DFT results

Compound & Symmetry & Theory & Result \\
\hline
K$_2$LaInBr$_6$ & P2$_1$/c, #14 & r²SCAN+rVV10 & mean Bader basin volume (K) 22.5 Å³; mean Bader basin volume (La) 21.6 Å³; mean Bader basin volume (In) 31.1 Å³; mean Bader basin volume (Br) 43.7 Å³ \\
NiAu$_2$AlO$_6$ & C2/c, #15 & r²SCAN+U & mean Bader basin volume (Ni) 8.0 Å³; mean Bader basin volume (Au) 15.8 Å³; mean Bader basin volume (Al) 3.7 Å³; mean Bader basin volume (O) 11.2 Å³ \\
Rh$_2$SnSi & P2$_1$/c, #14 & DFT-r2SCAN & mean Bader basin volume (Rh) 17.7 Å³; mean Bader basin volume (Sn) 17.8 Å³; mean Bader basin volume (Si) 11.0 Å³ \\
MoRh$_2$Pt$_4$ & C2/m, #12 & DFT-r2SCAN & mean Bader basin volume (Mo) 12.1 Å³; mean Bader basin volume (Rh) 13.9 Å³; mean Bader basin volume (Pt) 15.9 Å³ \\
Ba$_2$(O$_2$)F$_6$ & P$\bar{1}$, #2 & DFT-r2SCAN & mean Bader basin volume (Ba) 24.4 Å³; mean Bader basin volume (O) 12.5 Å³; mean Bader basin volume (F) 15.9 Å³ \\
SmFeSb$_3$ & Pbcm, #57 & DFT-r2SCAN & mean Bader basin volume (Sm) 19.8 Å³; mean Bader basin volume (Fe) 13.3 Å³; mean Bader basin volume (Sb) 29.5 Å³ \\
C$_{18}$H$_{20}$O & P$\bar{1}$, #2 & r²SCAN+rVV10 & mean Bader basin volume (C) 10.3 Å³; mean Bader basin volume (H) 6.5 Å³; mean Bader basin volume (O) 13.7 Å³ \\
BaCeAg$_2$Cl$_8$ & P$\bar{1}$, #2 & r²SCAN+rVV10 & mean Bader basin volume (Ag) 20.2 Å³; mean Bader basin volume (Ba) 25.9 Å³; mean Bader basin volume (Ce) 18.1 Å³; mean Bader basin volume (Cl) 28.7 Å³ \\
PdAuSi & F$\bar{4}$3m, #216 & DFT-r2SCAN & mean Bader basin volume (Pd) 17.6 Å³; mean Bader basin volume (Au) 21.0 Å³; mean Bader basin volume (Si) 10.9 Å³ \\
BaAlSi & P6$_3$/mmc, #194 & DFT-r2SCAN & mean Bader basin volume (Ba) 29.4 Å³; mean Bader basin volume (Al) 15.6 Å³; mean Bader basin volume (Si) 38.6 Å³ \\
C14H12N4O2S & P-1 & r²SCAN+rVV10 & mean Bader basin volume (C) 9.9 Å³; mean Bader basin volume (H) 5.8 Å³; mean Bader basin volume (O) 17.3 Å³; mean Bader basin volume (N) 12.9 Å³; mean Bader basin volume (S) 24.4 Å³ \\
Ni$_{12}$GaSb$_3$ & P4/mmm, #123 & DFT-r2SCAN & mean Bader basin volume (Ni) 11.3 Å³; mean Bader basin volume (Ga) 11.4 Å³; mean Bader basin volume (Sb) 16.0 Å³ \\